Simulation summary

TlPb2SbO6 in C2/c | DFT (r2SCAN) | E_hull 58 meV/atom | cohesive energy (E_coh) 3.97 eV atom⁻¹ | ρ 9.68 g/cc | formation energy per atom including spin-orbit coupling -1.163 eV atom⁻¹
Mg5AgGa2 in Pbam | DFT (r2SCAN) | C11 94.9 GPa | C12 31.6 GPa | C13 28.1 GPa | C22 80.8 GPa | C23 49.4 GPa | C33 78.6 GPa
Ni8Si2As in C2/m | DFT (r2SCAN) | interband contribution to ε2 at 3 eV 9.6 | interband contribution to ε2 at 5 eV 8.1
SrSO4 in P6422, at 600 K | DFT (r2SCAN) | frequency below which phonons contribute 90% of κL in 100 nm grains 144 cm⁻¹
Sr2SnO2SeS in Cm | DFT (r2SCAN) | mean interatomic distance between sulfur and its 2 nearest neighbouring atoms 2.662 Å | mean interatomic distance between selenium and its 2 nearest neighbouring atoms 2.783 Å
ordered PbGe0.8Sn0.2 in Imm2 | DFT (LDA) (remark: doubtful: it includes the strain energy of another functional's geometry) | enthalpy of formation 0.25 eV atom⁻¹
Ca2In2S5, free-standing 2D crystal, two layers, turned 180°, S over S | PET-OMat-S+D3(BJ) (machine-learned potential) | interlayer binding energy of the bilayer 0.161 J/m^2
Ag2BeSnTe4 in I-42m | r²SCAN+rVV10 (remark: may be too low, without LO-TO splitting) | upper limit of the phonon spectrum 456 cm⁻¹